DFT results

Crystal & Symmetry & Case & Functional & Remark & Result \\
\hline
monoclinic VPuO3 & P2_1/c, monoclinic & - & r2SCAN+U & - & modulus of the Pu atomic spin moment with SO coupling 4.24 Bohr magnetons; modulus of the V atomic spin moment with SO coupling 1.48 Bohr magnetons \\
tetragonal Sn2AgPdLa & I-4m2, tetragonal & - & DFT-r2SCAN & - & zz component of the La electric-field-gradient tensor in its principal axis system 1.46 ×10²¹ V/m²; EFG asymmetry (La) 0.00; La NQCC (absolute value) 7.27 MHz; highest-frequency La NQR line 1.56 MHz; zz component of the Pd electric-field-gradient tensor in its principal axis system -0.84 ×10²¹ V/m²; EFG asymmetry (Pd) 0.00 \\
orthorhombic Sn2OClF & Cmme, orthorhombic & - & r2SCAN shifted to the HSE06 gap & - & long-wavelength refractive index 2.25; optical dielectric constant 5.07; n at 589 nm 2.38; long-wavelength birefringence 0.032; optical anisotropy Δn (589 nm) 0.074; threshold energy for direct absorption of 1 per micrometer 2.75 eV \\
orthorhombic TlAt & Cmcm, orthorhombic & - & HSE06+D3 & - & calculated band-gap energy (incl. SOC) 1.15 eV; signed distance to the hull of all other phases (positive above) -161 meV atom⁻¹ \\
tetragonal VY2AsO8 & I-4m2, tetragonal & - & PET-OMat-S (machine-learned potential) & - & directionally averaged lattice thermal conductivity κ_L at 300 K 7.451 W/(m K); in-plane (⊥ c) lattice thermal conductivity at 300 K 6.179 W/(m K); c-axis lattice thermal conductivity at 300 K 9.995 W/(m K); average lattice thermal conductivity of the isotopically pure crystal at 300 K 7.462 W/(m K) \\
La2Cu4GaAl3 & P-4m2 & - & DFT-r2SCAN & - & shear modulus 28.5 GPa; modulus of elasticity in tension 77.2 GPa; Poisson's ratio ν 0.36; ρ 6.09 g/cm^3; bulk modulus B 89.3 GPa \\
tetragonal RuV7 & I4/mmm, tetragonal & - & DFT-r2SCAN & - & D(E) averaged from about 0.2 eV below to about 0.2 eV above E_F 1.085 states/eV per atom \\
CuZnP2O7 & P21/c & - & DFT-r2SCAN & - & ΔE_f -2.00 eV atom⁻¹ \\
monoclinic AmNpBa2O6 & C2/m, monoclinic & - & r2SCAN+U & - & energy above the convex hull 8 meV atom⁻¹; ρ 8.33 g/cm^3 \\
orthorhombic La2LiCsSe4 & Cmcm, orthorhombic & - & r2SCAN+rVV10 & - & energy above the convex hull 0.0 meV atom⁻¹; E_coh 4.77 eV atom⁻¹; ρ 4.92 g/cm^3 \\
monoclinic V2PbO6 & C2/m, monoclinic & conduction electrons & r2SCAN+SOC & The electrons are so heavy that they may hop rather than move in bands, which the calculation assumes & maximum power factor divided by relaxation time at 300 K 13 ×10¹⁰ W/(m K² s); maximum power factor divided by relaxation time at 600 K 16 ×10¹⁰ W/(m K² s); maximum power factor divided by relaxation time at 900 K 15 ×10¹⁰ W/(m K² s) \\
monoclinic Cs3NpO4(OH)2·3H2O & C2/c, monoclinic & - & DFT-r2SCAN & without LO-TO splitting & maximum zone-center phonon frequency (no LO-TO splitting) 3713 cm^-1 \\
Cs2Te5 & C2/m & - & vdW-DF3-opt2 & - & atomic volume 40.8 Å^3/atom \\
C18H8Cl2F3N5O2 & P-1 & - & r2SCAN+rVV10 & - & ΔE_f -0.14 eV atom⁻¹ \\
tetragonal SnCu2MgS4 & P-42m, tetragonal & - & DFT-r2SCAN & - & median energy of optical transitions 4.545 eV \\
monoclinic Al2MnO5 & C2/c, monoclinic & - & DFT-HSE06 & - & ΔE_f -2.57 eV atom⁻¹ \\
BaVAs2O8 & C2/m & (100) surface, 4.1 Å film & DFT-PBEsol & - & D(E) averaged from about 0.2 eV below to about 0.2 eV above E_F 0.457 states/eV per atom; spin polarization around the Fermi energy 7.96 %; largest single-site spin moment (m_max) 0.165 Bohr magnetons \\
YOBr/Mo0.5W0.5S2 bilayer & - & - & r2SCAN+rVV10 with HSE06 band edges & - & conduction band offset (YOBr relative to Mo0.5W0.5S2) 1.86 eV \\
enargite-type Cu3PSe4 & - & - & DFT-r2SCAN & - & VB1–VB2 splitting 0.01 eV \\
orthorhombic GaPd2Ba2 & Immm, orthorhombic & - & DFT-r2SCAN & - & worst-axis ρ_0λ 59.4 ×10⁻¹⁶ Ω m² \\
orthorhombic Au2Rb2Se3S & Amm2, orthorhombic & - & PET-OMat-S (machine-learned potential) & - & ΔE_f -0.60 eV atom⁻¹ \\
Sc2WO6 & P42/mnm & Mn on Sc's site, in the growth that favours it most & r2SCAN with HSE06 band edges & further charges may be stable & defect formation energy of the +4 charge state for E_F at the valence band edge -2.21 eV; defect formation energy of the +3 charge state for E_F at the valence band edge -2.50 eV; defect formation energy of the +2 charge state for E_F at the valence band edge -2.12 eV; defect formation energy of the +1 charge state for E_F at the valence band edge -1.63 eV; defect formation energy of the -1 charge state for E_F at the valence band edge 2.56 eV \\
tetragonal Rh6WV & P4/mmm, tetragonal & - & DFT-r2SCAN & - & mean Bader charge on vanadium atoms 1.29 e; mean Bader charge on tungsten atoms 1.12 e; mean Bader charge on rhodium atoms -0.40 e \\
monoclinic CrAg3F7 & Cm, monoclinic & - & r2SCAN+U & - & atomic volume 13.5 Å^3/atom \\